formula & symmetry & functional & remark & magnetic moment [μB per formula unit] \\
\hline
tetragonal Mo4TaTi & P4/mmm, No. 123 & r2SCAN & - & 0.00 \\
triclinic Hg8PdAs15 & P1, No. 1 & r2SCAN+rVV10 & - & 0.00 \\
rhombohedral FeScCl6 & R3, No. 146 & LAK & another spin order may be lower & 5.00 \\
Sc3ZrN3 & I-43m & r2SCAN & - & 0.00 \\
monoclinic ZrSiSe4 & P2/m, No. 10 & r2SCAN+rVV10 & - & 0.00 \\
orthorhombic CoMn2Ge & Imm2, No. 44 & r2SCAN & - & 0.00 \\
Ba2BiTaO6 & R-3 & r2SCAN+rVV10 & - & 0.00 \\
orthorhombic ScSCNCl2 & Pmc21, No. 26 & r2SCAN+rVV10 & - & 0.00 \\